Computed values

compound & space group & system & functional & Sommerfeld coefficient γ [mJ/(mol K²)] \\
\hline
Pt$_3$Ni$_4$ & #12 & - & PBEsol+DMFT & 69.566 \\
ErTiSi & #129 & (100) surface plane, film thickness 4.0 Å & PBEsol+DMFT & 24.348 \\
La$_4$NiIn$_3$ & #25 & - & PBEsol+DMFT & 15.520 \\
Fe$_8$GaN$_4$ & #87 & - & PBEsol+DMFT & 112.57 \\
PtCo$_2$RuAl$_4$ & #139 & - & PBEsol+DMFT & 8.120 \\
CaNiSi$_3$ & #65 & - & PBEsol+DMFT & 3.770 \\
Ni6PtPd & Cm & - & PBEsol+DMFT & 112.80 \\
Cr$_4$Zn$_2$CAs & #164 & - & PBEsol+DMFT & 36.512 \\
MoMnAs & - & slab model of the (110) surface, thickness: approx. 8 Å, indexing: ordered cell, substitution: Fe for outermost Mn & PBEsol+DMFT & 4.650 \\
NbSn$_3$S$_8$ & #164 & under 2 GPa pressure & PBEsol+DMFT & 17.65 \\
YTiNbIr$_2$ & #119 & - & PBEsol+DMFT & 8.280 \\
CaTiMnP$_2$ & #119 & - & PBEsol+DMFT & 15.615 \\
Rh$_4$Al & #87 & (110) surface plane, film thickness 4.2 Å & PBEsol+DMFT & 22.295 \\
NbWMn4 & P-3m1, no. 164 & - & PBEsol+DMFT & 33.576 \\
Co$_7$Sn & #225 & - & PBEsol+DMFT & 78.184 \\
Ti2NbGe6 & C222 & - & PBEsol+DMFT & 7.848 \\